We ran r2SCAN+rVV10 with HSE06 band edges on the monoclinic AlGa3N4(010) [wurtzite (11-20)]/orthorhombic Bi2SiO5(100) interface and found that its barrier height for holes going from AlGa3N4 to Bi2SiO5 is 0.698 eV.